Computed values

La2NiGa8 intermetallic (P4/mmm, No. 123) / r²SCAN / unit cell volume: 218.7 Å³ / number of atoms in the cell: 11
Na4NiO4 (P-421c) / r²SCAN / conventional cell volume (18 atoms): 229.1 Å³ / volume per atom: 12.73 Å³
lanthanum niobium oxide La3NbO7 (Cmcm, No. 63) / r²SCAN / cell volume: 657.2 Å³ / number of atoms in the cell: 44
iron germanide FeGe2 (Fmmm, No. 69) / GGA-PBEsol / volume of the unit cell: 331.5 Å³ / number of formula units Z: 8 / volume per atom: 13.81 Å³
full-Heusler VFe2Si / PET-OMat-S (machine-learned potential) / cell volume V (16 atoms): 178.1 Å³ / volume per atom: 11.13 Å³
cesium barium nickel fluoride Cs3BaNi2F9 (P-3m1, No. 164) / r2SCAN+U / volume of the unit cell (15 atoms): 262.3 Å³
TiNiSi-type LaPtSn / r²SCAN / cell volume V (Z = 4): 290.0 Å³
cobalt vanadium oxide CoVO3 (P-1, No. 2) / r2SCAN+U / volume of the unit cell (Z = 2): 100.6 Å³
uranium copper phosphide UCu2P2 (P-3m1, No. 164) / r²SCAN / unit-cell volume (Z = 1): 84.35 Å³
zirconium tin selenide ZrSn3Se8 (P-3m1, No. 164) / SevenNet-l3i5+D3(BJ) (machine-learned potential) / unit cell volume: 311.1 Å³ / number of atoms in the cell: 12 / volume per atom: 25.92 Å³
Sc2ZrGaC (P4/mmm) / HSE03 / conventional cell volume (Z = 1): 89.06 Å³
Ag3Pt (Pm-3m) / PET-OMat-S (machine-learned potential) / volume of the unit cell: 68.12 Å³ / number of formula units Z: 1
S4 Se2 Sn3 (P3m1, No. 156) / LDA / volume of the unit cell: 204.3 Å³ / number of atoms in the cell: 9
tungsten titanium silicide WTiSi4 (Cmme, No. 67) / r²SCAN / cell volume V: 329.0 Å³ / number of formula units Z: 4
Au1 Ge1 Nb1 O5 (P3, No. 143) / r²SCAN / cell volume (24 atoms): 286.1 Å³
Zn2CdHgS4 (P-42m) / Stillinger-Weber (force field) / unit cell volume (8 atoms): 177.9 Å³
Ba1 F6 Te1 (Fm-3m, No. 225) / r²SCAN / volume of the conventional unit cell: 811.8 Å³ / number of formula units Z: 4
cerium oxide CeO (Fm-3m, No. 225) / r²SCAN / unit cell volume (8 atoms): 122.3 Å³
As3 Ga4 P1 (P-43m, No. 215) / MACE-MPA-0 (machine-learned potential) / unit cell volume: 183.1 Å³ / number of formula units Z: 1 / volume per atom: 22.89 Å³
KNaVNbO6 (Pmmm) / SevenNet-l3i5 (machine-learned potential) / unit cell volume (10 atoms): 121.2 Å³ / volume per atom: 12.12 Å³
V4CrFe intermetallic (P4/mmm, No. 123) / LDA / unit cell volume (6 atoms): 70.14 Å³
Cu2 Hg1 Se4 Si1 (I-42m, No. 121) / r²SCAN / unit cell volume (16 atoms): 360.2 Å³
tantalum titanium silicide TaTiSi (P4/nmm, No. 129) / MACE-MPA-0 (machine-learned potential) / volume of the unit cell (6 atoms): 99.44 Å³ / volume per atom: 16.57 Å³
Ag5Sn2 intermetallic (P-1, No. 2) / PET-MAD-S 1.6 (machine-learned potential) / volume of the unit cell: 136.1 Å³ / number of formula units Z: 1